crystal, space group, theory, refractive index at long wavelengths, electronic permittivity, refractive index at 589 nm, birefringence at long wavelengths, birefringence at 589 nm, onset of direct absorption at 1 per μm [eV]
K3NpSb2Se6, C2/m, r²SCAN+rVV10 shifted to the HSE06 gap, 2.73, 7.46, 3.06, 0.275, 0.431, 2.37